Computed values

With r2SCAN+rVV10, we obtain for ScMnRuSi2 (I-4m2, no. 119) a D(E) averaged from about 0.2 eV below to about 0.2 eV above EF of 0.314 states/eV per atom, a spin polarization P close to the Fermi level of 32.64 % and a largest on-site spin moment of 3.046 Bohr magnetons.
With DFT-r2SCAN, we obtain for the Ti5Si3–Si(110) interface, with segregated Er an areal energy density of the interface of 0.09 J/m².
Calculations on Ba2PtSn6 (P-3m1, no. 164) with DFT-r2SCAN yield a 450 nm reflectance of 55 %, a 550 nm reflectance of 55 %, a 633 nm reflectance of 57 % and a 650 nm reflectance of 57 %.
With DFT-r2SCAN, we obtain for δ-yttrium sulfide an electron density-of-states effective mass of 0.88 m_e, an effective density of states for electrons at room temperature of 2.1e+19 per cm³, an energy separation between the two lowest conduction bands of 0.09 eV, a hole effective mass of 1.3 m_e, a hole DOS effective mass of 1.2 m_e and an effective density of states in the valence band at room temperature of 3.2e+19 per cm³.